Compound & Symmetry & Method & Electrical resistivity at 300 K [μΩ cm] & lab value \\
\hline
ScPtIn & P$\bar{6}$2m, #189 & PBEsol + spin-orbit coupling & 63.0 & - \\
epsilon-Cu$_{3}$Sn & Pmmn, #59 & PBEsol + spin-orbit coupling & 6.1 & Cu3Sn (phase not stated): resistivity = 8.93 μΩ cm (298 K) \\